DFT results

| formula | symmetry | case | functional | remark | result |
|---|---|---|---|---|---|
| GdSI | Pmmn | - | HSE06 | - | calculated monolayer band gap 3.78 eV |
| trigonal Ta2C(10-10)/tetragonal Nb4O5(101) | - | - | r2SCAN+rVV10 | - | work of separation 3.79 J m⁻²; d_min (film–substrate) 2.06 Å; contact potential difference V_CPD 0.57 eV |
| V2YLaO8 | I-4m2 | - | r2SCAN | - | frequency of the lowest Γ-point optical mode (negative values denote imaginary frequencies) 80.63 cm^-1; mean electronic dielectric constant ε∞ 3.953; zero-frequency electronic refractive index (directional average) 1.988; Δn (ne − no) 0.196 |
| Rh2GeSi | P2_1/m | - | r2SCAN | - | elastic constant C11 388 GPa; elastic constant C12 135 GPa; elastic constant C13 142 GPa; elastic constant C22 186 GPa; elastic constant C23 170 GPa; elastic constant C33 317 GPa |
| Sn2In2Se5 | C2/m | - | r2SCAN+rVV10 | - | average partial charge on indium by Bader partitioning 1.14 e; average partial charge on tin by Bader partitioning 0.87 e; average partial charge on selenium by Bader partitioning -0.80 e |
| scandium tantalate (ScTaO4) | C2/c | (001)-plane biaxial strain: -1.2% | PBEsol | - | volume 11 Å³ per atom |
| Rh4IrPt5 | P-1 | - | r2SCAN | - | shear modulus G 122 GPa; modulus of elasticity 321 GPa; Poisson's ratio ν 0.31; density 18 g cm⁻³; bulk modulus of elasticity 286 GPa; universal anisotropic index 0.18 |
| VTi3Zr2O2 | Imm2 | uniaxial [010] strain of -1.2% | r2SCAN | without LO-TO splitting | maximum zone-center phonon frequency (no LO-TO splitting) 536 cm^-1 |
| CuInZrS3 | Cmcm | - | r2SCAN with spin–orbit coupling | The undoped crystal's own electrons and holes change the coefficient by 10 μV/K or more up to 10¹⁸ per cm³ at 600 K and up to 10¹⁹ at 900 K, and the second set's often at heavier doping and lower temperature too. Those values hang on the gap, and on giving electrons and holes the same relaxation time. r2SCAN usually makes a gap too narrow. HSE06 gives these bands a gap of 1.14 eV | intrinsic charge-carrier density (ni, 600 K) 1.3e+17 cm^-3; intrinsic charge-carrier density (ni, 900 K) 2.6e+18 cm^-3 |
| ZnGeTeO6 | P321 | (10-11)-oriented surface | r2SCAN | - | surface formation energy 1.0 J m⁻² |
| Pt3SrAs | P4mm | - | r2SCAN | - | As quadrupolar coupling magnitude 16.9 MHz; highest-frequency As NQR line 8.43 MHz |
| MgZnPbSnS4 | P2/m | +1.2% uniaxial strain along [010] | r2SCAN | - | frequency of the lowest Γ-point optical mode (negative values denote imaginary frequencies) -43.80 cm^-1 |
| AlMnSbS | R3m | - | HSE06 | not the ground state | calculated VBM–CBM gap 1.3 eV |
| Sn2IrRhBa | I-4m2 | - | PBEsol+DMFT | - | maximum dynamically screened moment of a d shell in the paramagnetic state 0.041 μ_B; largest instantaneous d-shell magnetic moment 1.137 μ_B; quasiparticle mass enhancement 1/Z 1.044 |
| TlPbFeF6 | P3 | - | r2SCAN+U | - | magnetic moment per atom 0.0 μB/atom |
| dithorium oxide phosphate (Th2O(PO4)2) | Cmce | holes in the valence band | HSE06 with spin–orbit coupling | - | thermopower at 300 K for a doping level of 1e+18 cm⁻³ 622 μV/K; thermopower at 300 K for a doping level of 1e+19 cm⁻³ 425 μV/K; thermopower at 300 K for a doping level of 1e+20 cm⁻³ 235 μV/K; thermopower at 300 K for a doping level of 1e+21 cm⁻³ 88 μV/K |
| Ga4SbAs3 | P6_3mc | - | GFN1-xTB (tight binding) | - | volume 25 Å³ per atom |
| ZnAg2BaF6 | P2_1/c | - | r2SCAN | - | ΔE_hull 77 meV atom⁻¹; cohesive energy (E_coh) 3.89 eV atom⁻¹; density 5.73 g cm⁻³ |
| Ag4Cl5 | P-1 | - | r2SCAN+rVV10 | - | imaginary part of the interband dielectric function at 0.5 eV 9.5; imaginary part of the interband dielectric function at 0.75 eV 3.2; imaginary part of the interband dielectric function at 1 eV 3.5; imaginary part of the interband dielectric function at 1.25 eV 2.3; imaginary part of the interband dielectric function at 1.5 eV 1.6; imaginary part of the interband dielectric function at 2 eV 0.78 |
| Sn2Ir3Mg2 | R-3m | - | r2SCAN | - | calculated E_gap with SO coupling 0.00 eV |
| CaNi2Zn3 | P6/mmm | (0001) surface, no spin | r2SCAN | - | surface formation energy 1.4 J m⁻² |
| monolayer In2Se3-tet stacked on monolayer Bi2Se3 | - | - | r2SCAN+rVV10 with HSE06 band edges | unreliable, as it has next to no gap | conduction band offset Ec(top layer) − Ec(bottom layer) 1.42 eV |
| Hf2CaTeO8 | Cmmm | - | r2SCAN | - | mean Ca Bader volume 11.1 Å^3; mean Hf Bader volume 10.3 Å^3; mean Te Bader volume 8.4 Å^3; mean O Bader volume 13.9 Å^3 |
| GaIn4Ti5 | P4/mmm | uniaxial [110] strain of +3% | LDA | - | density of states within about 0.2 eV of the Fermi energy 0.883 states/eV per atom |